DFT results

formula	symmetry	system	functional	remark	result
CuAl2(110) [I4/mcm] on top of HfO2(111) [Fm-3m]	-	-	r2SCAN+rVV10 with HSE06 band edges	this method failed a lab check: a barrier's change between two metals on one substrate	electron barrier 0.810 eV; hole barrier 4.62 eV
Ag2Cu2TiTe4	I-42m	+1.5% (001) biaxial strain	r2SCAN meta-GGA	-	lowest optical phonon at the zone centre (negative if imaginary) 45.84 cm⁻¹
kyanite (Al2SiO5)	-	-2.4% (100) biaxial strain	r2SCAN meta-GGA	-	mean electron mass 0.42 m_e
CuV6O15	P1	-	r2SCAN+U	-	energy above hull 17 meV/atom; density 3.80 g/cm³
C12H19NNiSi	P-1	-	r2SCAN+rVV10	-	energy of formation -0.07 eV/atom
LuOBr	P4/nmm	absolute temperature 300 K	r2SCAN+rVV10	-	frequency below which heat is carried in 100 nm grains (50%) 90 cm-1; frequency below which heat is carried in 100 nm grains (90%) 469 cm-1
melt-quenched amorphous Sn0.66Hf0.18In0.16O1.92	-	-	r2SCAN+rVV10	a learned potential made the glass	Cahill-Pohl minimum thermal conductivity at 300 K 0.94 W/(m K); Cahill-Pohl minimum thermal conductivity at high temperature 1.1 W/(m K); longitudinal speed of sound 5.08 km/s; transverse speed of sound 2.60 km/s
melt-quenched amorphous Sn0.57Zn0.43Ox	-	-	r2SCAN+rVV10	a learned potential made the glass	density 6.356 g/cm³; Young's modulus 122.559 GPa; mean coordination of the cations 5.272; mean bond length 2.042 Å; formation energy -1.705 eV/atom
RuAl(110) on corundum-structured Al2O3(01−12)	-	-	r2SCAN+rVV10	this method failed a lab check: a work of adhesion's change between two substrates	work of separation 1.35 J/m²; work of adhesion (at most twice the metal's surface energy) 1.35 J/m²; contact angle 120 degrees
BaMg2BiSb	P3m1	-	r2SCAN meta-GGA	-	volume 33.4 Å³/atom
Sr6SbAs2Br3	C2/m	-	HSE06 hybrid DFT	doubtful: it includes the strain energy of another functional's geometry	energy of mixing from Sr2SbBr and Sr2AsBr in the R-3m structure 3.538 meV/atom
Pd3Ag2Sb	Cmmm	-	r2SCAN meta-GGA	-	density of states within about 0.4 eV of the Fermi level 0.385 states/eV per atom